With PET-OMAD-S (machine-learned potential), we obtain for MgCd<sub>2</sub>ZnTe<sub>4</sub> (magnesium cadmium zinc telluride) in Pm a unit-cell volume of 259.2 Å³, a number of formula units Z of 1 and a volume per atom of 32.40 Å³.
With r²SCAN, we obtain for GaAl<sub>4</sub>BAs<sub>6</sub> in P3m1 a cell volume (12 atoms) of 256.7 Å³.
With PBE, we obtain for Rh3Cu in Pmmm a unit-cell volume of 54.52 Å³, a number of formula units Z of 1 and a volume per atom of 13.63 Å³.
With PET-OMat-S (machine-learned potential), we obtain for Au<sub>5</sub>In<sub>2</sub>Sb<sub>2</sub> (gold indium antimonide) in P-3m1 (remark: doubtful: it relaxed to a cell whose proportions differ from the given one's by over 8%) a conventional cell volume of 209.4 Å³ and a number of atoms in the cell of 9.